Computed values

* UO₂(OH)₂·H₂O (#11): r2SCAN+rVV10 total magnetic moment per formula unit 0.00 μB
* CrUO₆ (#82): r2SCAN+U total magnetic moment per formula unit 0.00 μB
* Ce3MnGaS7 (P63): r²SCAN total magnetic moment per formula unit 0.00 μB
* Li3Rh2NpSe6 (C2/m): r²SCAN total magnetic moment per formula unit 0.00 μB
* Cs₂HgSnS₄ (#70): r2SCAN+rVV10 total magnetic moment per formula unit 0.00 μB
* Mn₂Fe₂Pt₄Ni₅ (#8): GGA-PBEsol (remark: another spin order may be lower) total magnetic moment per formula unit 16.72 μB
* ScMg₂Zn (#139): r²SCAN total magnetic moment per formula unit 0.00 μB
* SrYNiGe₃ (#65): r²SCAN total magnetic moment per formula unit 0.00 μB
* Al₁₅V₃W₂₂O₉₆ (#1): r²SCAN total magnetic moment per formula unit 0.00 μB
* RbCdAs (#62): r2SCAN+rVV10 total magnetic moment per formula unit 0.00 μB
* NaRuF₆ (#5): HSE (remark: another spin order may be lower) total magnetic moment per formula unit 3.00 μB
* La₂ThAl₃ (#63): r²SCAN (remark: the magnetic order is undecided) total magnetic moment per formula unit 1.43 μB
* InGa₃TiSb₅ (#160): r²SCAN (remark: another spin order may be lower) total magnetic moment per formula unit 1.01 μB
* LaFePdSb₂ (#11): r²SCAN total magnetic moment per formula unit 0.00 μB
* IrCoAl₂ (#123): GGA-PBE total magnetic moment per formula unit 0.27 μB
* Mn₃P (#82): r²SCAN (remark: other calculations of this phase find no net moment) total magnetic moment per formula unit 9.40 μB
* Zr4CoPdAs2 (Pm): r²SCAN total magnetic moment per formula unit 0.00 μB
* Gd2In (P63/mmc): r²SCAN total magnetic moment per formula unit 15.33 μB
* K2Se3 (Cmc21): r²SCAN total magnetic moment per formula unit 0.00 μB
* GdCrAs30Te16Se32 (Cm): r2SCAN+rVV10 (remark: the magnetic order is undecided) total magnetic moment per formula unit 10.00 μB
* Ga₃VO₇ (#160): r²SCAN total magnetic moment per formula unit 0.00 μB
* PaSe₂Cl (#11): r²SCAN total magnetic moment per formula unit 0.00 μB
* ScWO4 (Pnc2): r2SCAN+U total magnetic moment per formula unit 0.00 μB
* In₁₅GeIrSi₇O₄₀ (#1): r2SCANh total magnetic moment per formula unit 0.00 μB